DFT results

formula; space group; functional; result
K2GeBr2Cl2; I4/mmm; r2SCAN+rVV10; "Ge NQCC (absolute value) 3.58 MHz; position of the highest-frequency peak in the germanium NQR spectrum 0.596 MHz; Br-site Vzz 13.8 ×10²¹ V/m²; Br quadrupolar asymmetry parameter ηQ 0.00; Br NQCC (absolute value) 103 MHz; position of the highest-frequency peak in the bromine NQR spectrum 51.3 MHz"
InHg2RbS4; I222; r2SCAN+rVV10; "In NQCC (absolute value) 40.7 MHz; position of the highest-frequency peak in the indium NQR spectrum 6.78 MHz; S-site Vzz -14.1 ×10²¹ V/m²; S quadrupolar asymmetry parameter ηQ 0.76; S NQCC (absolute value) 23.6 MHz; position of the highest-frequency peak in the sulfur NQR spectrum 12.9 MHz"
SrSc2S3; P-3m1; r²SCAN; "Sc NQCC (absolute value) 1.35 MHz; position of the highest-frequency peak in the scandium NQR spectrum 0.289 MHz"
Al2Cu2PtNiHf2; P-4m2; r²SCAN; "Ni NQCC (absolute value) 1.20 MHz; position of the highest-frequency peak in the nickel NQR spectrum 0.599 MHz; Al-site Vzz -0.15 ×10²¹ V/m²; Al quadrupolar asymmetry parameter ηQ 0.82; Al NQCC (absolute value) 0.540 MHz; position of the highest-frequency peak in the aluminum NQR spectrum 0.147 MHz"
AuLaBaTe3; Pnma; r2SCAN+rVV10; "La NQCC (absolute value) 21.9 MHz; position of the highest-frequency peak in the lanthanum NQR spectrum 4.51 MHz"
langasite-type Ba3Zn3TeO14P2; -; r²SCAN; "Zn NQCC (absolute value) 27.3 MHz; position of the highest-frequency peak in the zinc NQR spectrum 8.16 MHz; P-site Vzz -1.08 ×10²¹ V/m²; P quadrupolar asymmetry parameter ηQ 0.00; Te-site Vzz -1.55 ×10²¹ V/m²; Te quadrupolar asymmetry parameter ηQ 0.00"
RhNi3La2; R-3m; r²SCAN; "Ni NQCC (absolute value) 12.9 MHz; position of the highest-frequency peak in the nickel NQR spectrum 7.44 MHz; Rh-site Vzz -12.6 ×10²¹ V/m²; Rh quadrupolar asymmetry parameter ηQ 0.00"
Cu2SrF8; C2/m; r2SCAN+rVV10; "Cu NQCC (absolute value) 141 MHz; position of the highest-frequency peak in the copper NQR spectrum 70.7 MHz"
V2RbBr6; C2/m; r2SCAN+U+rVV10; "V NQCC (absolute value) 4.10 MHz; position of the highest-frequency peak in the vanadium NQR spectrum 0.878 MHz"
InAuEu; Pnma; r²SCAN; "In NQCC (absolute value) 153 MHz; position of the highest-frequency peak in the indium NQR spectrum 24.7 MHz"
InPtMg; P-62m; r²SCAN; "In NQCC (absolute value) 53.2 MHz; position of the highest-frequency peak in the indium NQR spectrum 8.73 MHz"
Rh4Ni2Sc2B; I4/mmm; r²SCAN; "B NQCC (absolute value) 0.358 MHz; position of the highest-frequency peak in the boron NQR spectrum 0.179 MHz"
LiBa4CuO10C2; I-42m; r²SCAN; "Ba NQCC (absolute value) 21.0 MHz; position of the highest-frequency peak in the barium NQR spectrum 10.6 MHz; Cu-site Vzz -8.81 ×10²¹ V/m²; Cu quadrupolar asymmetry parameter ηQ 0.00; Cu NQCC (absolute value) 46.9 MHz; position of the highest-frequency peak in the copper NQR spectrum 23.4 MHz"
NiPd14Ga; Amm2; r²SCAN; "Ga NQCC (absolute value) 12.1 MHz; position of the highest-frequency peak in the gallium NQR spectrum 6.06 MHz"
InAg4Ba2Ge3; P-4m2; r²SCAN; "In NQCC (absolute value) 165 MHz; position of the highest-frequency peak in the indium NQR spectrum 27.5 MHz"
Li16Ta2ON8; R-3; r²SCAN; "O NQCC (absolute value) 0.514 MHz; position of the highest-frequency peak in the oxygen NQR spectrum 0.154 MHz"
Mg2KCs3I8; P-3m1; r2SCAN+rVV10; "Mg NQCC (absolute value) 4.79 MHz; position of the highest-frequency peak in the magnesium NQR spectrum 1.44 MHz"
LuBaHO2; P3_221; r²SCAN; "Lu NQCC (absolute value) 1693 MHz; position of the highest-frequency peak in the lutetium NQR spectrum 356 MHz; O-site Vzz -2.18 ×10²¹ V/m²; O quadrupolar asymmetry parameter ηQ 0.74; O NQCC (absolute value) 1.35 MHz; position of the highest-frequency peak in the oxygen NQR spectrum 0.372 MHz"
ZnAu6PtBa2; C2/m; r²SCAN; "Zn NQCC (absolute value) 21.5 MHz; position of the highest-frequency peak in the zinc NQR spectrum 6.41 MHz"
InTl2SbBr6; R3; r2SCAN+rVV10; "Sb NQCC (absolute value) 77.5 MHz; position of the highest-frequency peak in the antimony NQR spectrum 23.3 MHz"
WTiMgO6; P-31c; r²SCAN; "O NQCC (absolute value) 1.09 MHz; position of the highest-frequency peak in the oxygen NQR spectrum 0.297 MHz"
VIrGe; P-6m2; r²SCAN; "Ge NQCC (absolute value) 79.5 MHz; position of the highest-frequency peak in the germanium NQR spectrum 13.3 MHz"
LuCaLi2F8; I-4; r²SCAN; "Lu NQCC (absolute value) 754 MHz; position of the highest-frequency peak in the lutetium NQR spectrum 162 MHz"
BiPt4Ba2Sb3; P-4m2; r2SCAN+rVV10; "Bi NQCC (absolute value) 466 MHz; position of the highest-frequency peak in the bismuth NQR spectrum 77.6 MHz"